{"compound": "GaSCl", "space_group": "P21/m", "method": "PET-OMat-S+D3(BJ) (machine-learned potential)", "unit cell volume (6 atoms) [Å³]": 144.3}
{"compound": "A15 V3Pt", "space_group": "Pm-3n", "method": "PET-OMat-S (machine-learned potential)", "unit cell volume [Å³]": 111.3, "number of formula units Z": 2}